DFT results

Within r²SCAN+U, AgCr₃O₉ (#20) is found to have a ΔE_hull of 112 meV/atom, a DOS at the Fermi level of 0.19 per eV per atom, a band-structure Sommerfeld coefficient γ_band of 5.9 mJ/(mol K²) and a theoretical density of 3.44 g/cc.